Computed values

r2SCAN+rVV10 predicts that SnBaOTe [#62] has an electrons per atom (filled shells, O 2p) of 5.1, a band centre from the valence band top (filled shells, O 2p) of -3.21 eV, an electrons per atom (filled shells, Te 5s) of 1.8, a band centre from the valence band top (filled shells, Te 5s) of -10.79 eV, an electrons per atom (filled shells, Te 5p) of 4.7 and a band centre from the valence band top (filled shells, Te 5p) of -2.15 eV.

r2SCAN predicts that RhKRbF₆ [#156] has an electrons per atom (filled shells, Rb 4p) of 6.0, a band centre from the valence band top (filled shells, Rb 4p) of -8.35 eV, an electrons per atom (filled shells, K 3p) of 6.0, a band centre from the valence band top (filled shells, K 3p) of -11.45 eV, an electrons per atom (filled shells, Rh 4d) of 6.6 and a band centre from the valence band top (filled shells, Rh 4d) of -3.34 eV.

r2SCAN+rVV10 gives Na2Ga2GeSe6 [Fdd2] an electrons per atom (filled shells, Se 4p) of 4.6 and a band centre from the valence band top (filled shells, Se 4p) of -1.86 eV.

r2SCAN+rVV10 predicts that C₂H₁₅MgNO₁₁S [#2] has an electrons per atom (filled shells, O 2p) of 5.0, a band centre from the valence band top (filled shells, O 2p) of -3.03 eV, an electrons per atom (filled shells, S 3p) of 1.2 and a band centre from the valence band top (filled shells, S 3p) of -5.84 eV.

r2SCAN+rVV10 predicts that PbLiRbO₂ [#12] has an electrons per atom (filled shells, Rb 4p) of 5.9, a band centre from the valence band top (filled shells, Rb 4p) of -10.12 eV, an electrons per atom (filled shells, Pb 6s) of 1.6, a band centre from the valence band top (filled shells, Pb 6s) of -6.10 eV, an electrons per atom (filled shells, Pb 6p) of 1.4 and a band centre from the valence band top (filled shells, Pb 6p) of -1.95 eV.

r2SCAN predicts that RhK₂Cl₂F₄ [#139] has an electrons per atom (filled shells, F 2p) of 5.6 and a band centre from the valence band top (filled shells, F 2p) of -3.80 eV.

r2SCAN+rVV10 predicts that 2D layered perovskite Cs₃Sb₂I₉ has an electrons per atom (filled shells, Cs 5p) of 6.0, a band centre from the valence band top (filled shells, Cs 5p) of -7.98 eV, an electrons per atom (filled shells, Sb 5s) of 1.9, a band centre from the valence band top (filled shells, Sb 5s) of -8.41 eV, an electrons per atom (filled shells, Sb 5p) of 2.5 and an electrons per atom (filled shells, I 5p) of 5.4.

r2SCAN predicts that CuAu4Si [P-1] has an electrons per atom (filled shells, Cu 3d) of 9.8, a band centre from the Fermi level (filled shells, Cu 3d) of -2.58 eV, an electrons per atom (filled shells, Au 5d) of 9.7, a band centre from the Fermi level (filled shells, Au 5d) of -4.89 eV, an electrons per atom (filled shells, Si 3p) of 3.1 and a band centre from the Fermi level (filled shells, Si 3p) of -4.68 eV.

r2SCAN gives Sn₂Ag₇Mg₂ [#12] an electrons per atom (filled shells, Ag 4d) of 9.8, a band centre from the Fermi level (filled shells, Ag 4d) of -5.18 eV, an electrons per atom (filled shells, Sn 5s) of 1.7, a band centre from the Fermi level (filled shells, Sn 5s) of -7.72 eV, an electrons per atom (filled shells, Sn 5p) of 3.5 and a band centre from the Fermi level (filled shells, Sn 5p) of -3.19 eV.

r2SCAN predicts that ZrPdPtAl [F-43m] has an electrons per atom (filled shells, Al 3p) of 2.4 and a band centre from the Fermi level (filled shells, Al 3p) of -3.60 eV.

r2SCAN predicts that MnCrVSi [#216] has an electrons per atom (filled shells, Si 3p) of 3.1 and a band centre from the Fermi level (filled shells, Si 3p) of -4.57 eV.

r2SCAN predicts that SnNiLa [#62] has an electrons per atom (filled shells, La 5d) of 2.3, a band centre from the Fermi level (filled shells, La 5d) of -2.22 eV, an electrons per atom (filled shells, La 4f) of 0.2, a band centre from the Fermi level (filled shells, La 4f) of -1.46 eV, an electrons per atom (filled shells, Ni 3d) of 8.9 and a band centre from the Fermi level (filled shells, Ni 3d) of -1.60 eV.